Computed values

monoclinic HfTi2NiPd3As4 (space group No. 6) by r²SCAN -> energy above hull 36 meV/atom, cohesive energy 4.78 eV/atom, states at Fermi level 0.16 per eV per atom, unenhanced Sommerfeld coefficient 4.3 mJ/(mol K²), density 8.72 g/cm³, formation energy with spin-orbit coupling -0.759 eV/atom
monoclinic RuRh4Ni (space group No. 6) by PBEsol+DMFT -> electronic heat capacity coefficient γ 31.716 mJ/(mol K²)
orthorhombic Nb2B3 (space group No. 63) by r²SCAN -> vibrational entropy (50 K) 1.5 J/(mol K), vibrational entropy (100 K) 11.0 J/(mol K), vibrational entropy (200 K) 40.0 J/(mol K), vibrational entropy (298 K) 69.0 J/(mol K), vibrational entropy (600 K) 139.0 J/(mol K), vibrational entropy (1000 K) 198.5 J/(mol K)
tetragonal SmCo2P2 (space group No. 139), [001] axis strained uniaxially by +0.8% by PBEsol+DMFT -> electronic heat capacity coefficient γ 35.350 mJ/(mol K²)
amorphous Hf65Ta35 oxide by r2SCAN+rVV10 (remark: a learned potential made the glass) -> vibrational entropy at 300 K 2.42 k_B per atom, zero-point energy 69.6 meV/atom
NaCl-type ScAs by GGA-PBEsol -> mean linear thermal expansion coefficient at 300 K 10.36 10⁻⁶/K, mean Grüneisen parameter at 300 K 1.490, heat capacity at constant pressure at 300 K 46.94 J/(mol K), entropy at 298.15 K 58.54 J/(mol K)
tetragonal Rh4Pt2In2B (space group No. 139) by r²SCAN -> energy above hull 0.0 meV/atom, cohesive energy 5.34 eV/atom, states at Fermi level 0.81 per eV per atom, unenhanced Sommerfeld coefficient 17.19 mJ/(mol K²), density 13.14 g/cm³, formation energy with spin-orbit coupling -0.431 eV/atom
hexagonal LaCo6Ge4 (space group No. 187) by r²SCAN -> energy above hull 81 meV/atom, cohesive energy 4.55 eV/atom, states at Fermi level 0.46 per eV per atom, unenhanced Sommerfeld coefficient 12.0 mJ/(mol K²), density 8.47 g/cm³
orthorhombic La2Pd3Ga2 (space group No. 63) by r²SCAN -> energy above hull 26 meV/atom, cohesive energy 4.56 eV/atom, states at Fermi level 0.56 per eV per atom, unenhanced Sommerfeld coefficient 9.24 mJ/(mol K²), density 8.24 g/cm³
tetragonal MgRh2Bi (space group No. 139) by r²SCAN -> energy above hull 79 meV/atom, cohesive energy 4.03 eV/atom, states at Fermi level 0.26 per eV per atom, unenhanced Sommerfeld coefficient 2.48 mJ/(mol K²), density 10.85 g/cm³, formation energy with spin-orbit coupling -0.253 eV/atom
cubic ordered Cu2In0.5Al0.5 (space group No. 216) by r²SCAN -> energy above hull 81 meV/atom, cohesive energy 3.67 eV/atom, states at Fermi level 0.22 per eV per atom, unenhanced Sommerfeld coefficient 1.56 mJ/(mol K²), density 8.01 g/cm³
monoclinic Ag3Au7Sn2 (space group No. 10) by r²SCAN -> energy above hull 79 meV/atom, cohesive energy 3.27 eV/atom, states at Fermi level 0.34 per eV per atom, unenhanced Sommerfeld coefficient 9.5 mJ/(mol K²), density 13.55 g/cm³, formation energy with spin-orbit coupling -0.007 eV/atom